Simulation summary

AgMgCuSe2 (space group P2/c) by PBEsol (remark: doubtful) -> relative permittivity ε$_{r}$ (electronic contribution, averaged over directions) 8.621, directionally averaged long-wavelength refractive index 2.936
N1 Y5 (11$\bar{2}$0) surface (space group #166), 6.9 Å thick by WC -> surface energy 1.4 J/m²
Be1 Ge1 N2 (space group #55) by r2SCAN -> ρ 4.89 g/cc, signed distance to the hull of all other phases (positive above) 9 meV/atom, cohesive energy of the solid 5.07 eV/atom
monoclinic RbTaO$_{3}$ (space group #12), Ba on the Rb site ($\mathrm{Ba_{Rb}}$), most favourable growth environment for this defect, position 4i, (x, y, z) = (0.34, 0, 0.26) by r²SCAN with HSE06 band edges (remark: further charges may be stable) -> formation energy with the Fermi level at midgap -0.90 eV
CuPt-ordered In$_{2}$AsP (space group #160), CB electrons by r²SCAN+SOC (remark: The undoped crystal's own electrons and holes change the coefficient by 10 μV/K or more up to 10¹⁸ per cm³ at 900 K, and the second set's often at heavier doping and lower temperature too. Those values hang on the gap, and on giving electrons and holes the same relaxation time. r2SCAN usually makes a gap too narrow. HSE06 gives these bands a gap of 0.74 eV) -> max. power factor/τ (T = 300 K) 0.77 ×10¹⁰ W/(m K² s), max. power factor/τ (T = 600 K) 2.2 ×10¹⁰ W/(m K² s), max. power factor/τ (T = 900 K) 4.0 ×10¹⁰ W/(m K² s)
Rb2C6O4Br2·2H2O (space group P21/c) by r²SCAN+SOC -> valence-band spin splitting Δ$_{v}$ 0.00 meV, valence-band spin-splitting coefficient α 0.00 eV Å, conduction band spin-splitting energy 0.00 meV, linear spin-splitting coefficient of the conduction band 0.00 eV Å
LiNbO3-type ZnTiO$_{3}$ by PBEsol -> lowest Γ-point phonon frequency excluding acoustic modes (imaginary reported as negative) 122.5 1/cm, relative permittivity ε$_{r}$ (electronic contribution, averaged over directions) 6.165, directionally averaged long-wavelength refractive index 2.483, extraordinary minus ordinary refractive index -0.148
Ga3 Ni1 Ru2 (0 1 0) surface (space group #65), Ga-terminated, with Ru beneath by r2SCAN -> mean in-plane tensile surface stress 3.8 N/m
F8 Mg1 Zn3 (1 1 0) surface (space group #8), F-terminated, with F and Zn beneath, from the bulk band edges by HSE06 -> surface electron affinity (EA) 3.1 eV
N10 Ti9 (0 0 1) surface (space group #65), slab: large by RPBE -> RPBE-calculated hydrogen adsorption energy ΔE_H* -0.67 eV
Pb3 S1 Te3 Zn1 (space group #38), Cl on the S site ($\mathrm{Cl_{S}}$), 1 out of 4 by r2SCAN -> length of lattice vector a 4.478 Å, cell length b 11.91 Å, cell length c 9.825 Å, average nearest-neighbor distance at the 4-coordinate dopant site 3.000 Å, volumetric strain based on volume per atom 0.563 %
Al3 Y4 (space group #191) by r2SCAN -> elastic constant C$_{11}$ 120 GPa, elastic constant C$_{12}$ 40.2 GPa, elastic constant C$_{13}$ 33.6 GPa, elastic constant C$_{33}$ 108 GPa, elastic constant C$_{44}$ 45.9 GPa